DFT results

With a thermal average over PBEsol's bands (fitted to HSE06's, with spin-orbit coupling), we obtain for zinc blende BeS (carriers: holes) a holes' conductivity mass on HSE06's bands of 0.780 mₑ.